First-principles data

Sm2FeSbO7 (#74) was studied in r²SCAN+U (remark: 4f moments left out), where its net spin moment equals 0.0 μB per atom. Within PBEsol on HSE06 bands + spin-orbit coupling, B1 SrSe ([001], [110] shear strain component = +2.25%) is found to have a mean mobility of electrons over crystal directions at 300 K of 53.74 cm²/(V s).